Computed values

With r²SCAN+rVV10, we obtain for trigonal LuAgTe2 (P3m1) a volume of the unit cell of 121.4 Å³, a number of formula units Z of 1 and a volume per atom of 30.34 Å³. With r²SCAN0, we obtain for cubic lithium tetrafluoroberyllate (Fd-3m) a volume of the unit cell of 450.2 Å³ and a number of formula units Z of 8. Calculations on tetragonal Ni3Co4Ga (P4/mmm) with PET-OMat-S (machine-learned potential) yield a volume of the unit cell of 89.75 Å³ and a number of formula units Z of 1. Calculations on tetragonal CuMg2AlTe4 (I-42m) with PBEsol yield a volume of the unit cell (16 atoms) of 479.2 Å³ and a volume per atom of 29.95 Å³.